First-principles data

Crystal & Symmetry & System & Functional & Defect formation energy without geometry optimisation [eV] & Δμ_tot [Bohr magnetons] \\
\hline
ordered Mg0.5Hg0.5Te & R3m, No. 160 & neutral tellurium vacancy (V_Te), site 3a at 0 0 0.87, Te-rich & r²SCAN+rVV10 & 2.77 & 0.0 \\